Computed values

Calculations on La5Ni2As (space group P2_1/c) with r2SCAN yield a unit cell volume (Z = 4) of 870.1 Å³.

With r2SCAN, we obtain for α-UO3 (space group P-3m1) a conventional cell volume of 51.16 Å³ and a number of atoms in the cell of 4.